With PBEsol, we obtain for Gd1 H1 S1 (P-6m2) a unit cell volume of 45.05 Å³, a number of atoms in the cell of 3 and a volume per atom of 15.02 Å³.

Calculations on Li1 O1 Tl1 (Pmmn) with PBEsol yield a unit-cell volume (6 atoms) of 97.26 Å³.

With r²SCAN+rVV10, we obtain for Ge1 Ni5 S2 (I4/mmm) a conventional cell volume of 213.1 Å³ and a number of atoms in the cell of 16.

Calculations on Na2Mn3NbO8 (R-3m) with MACE-MPA-0 (machine-learned potential) (remark: not the ground state) yield a cell volume (hexagonal axes, Z = 3) of 534.5 Å³.